Computed values

Task: estimate the r2SCAN + SOC result for Rb$_{2}$PtS$_{2}$ [Cmc2$_{1}$].
Answer: valence-band spin splitting 7 meV, coefficient α of the SOC-induced valence-band spin splitting 0.08 eV Å and spin splitting Δ$_{CB}$ 9 meV

Task: estimate the r2SCAN + SOC result for C$_{15}$H$_{9}$Br$_{3}$N$_{2}$O$_{2}$ [P1].
Answer: valence-band spin splitting 4 meV and spin splitting Δ$_{CB}$ 0.00 meV

Task: estimate the r2SCAN + SOC result for Rb3AgMo2O8 [P-3m1].
Answer: valence-band spin splitting 0.00 meV, coefficient α of the SOC-induced valence-band spin splitting 0.00 eV Å, spin splitting Δ$_{CB}$ 0.00 meV and k-linear conduction-band spin-splitting coefficient 0.00 eV Å

Q: What does r2SCAN + SOC give for Ac(CN$_{2}$)Cl [P2$_{1}$/m]?
A: The valence-band spin splitting is 0.00 meV, the coefficient α of the SOC-induced valence-band spin splitting is 0.00 eV Å, the spin splitting Δ$_{CB}$ is 0.00 meV and the k-linear conduction-band spin-splitting coefficient is 0.00 eV Å.